crystal; space group; system; method; remark; result
Zn16Y2Si; No. 160; -; r²SCAN; -; "real permittivity ε′ at 633 nm 4.6; imaginary part of the dielectric function at 633 nm 35"
Cd4SeTe3; No. 7; Bi_Te (site 2 of 3), sublattice concentration 1/12; BLYP; doubtful; "total spin magnetic moment of the cell 1 μB; maximum site-projected spin moment 0.341 μB"